First-principles data

zinc imide (space group P213, cubic) by r²SCAN+D4 → formation energy -0.25 eV atom⁻¹
CdCe2Sb4 (space group P-4m2, tetragonal) by r2SCAN meta-GGA → formation energy -0.86 eV atom⁻¹